DFT results

According to r2SCAN, D019 Co₃W (No. 194) has a net magnetic moment of 0.00 μB per formula unit.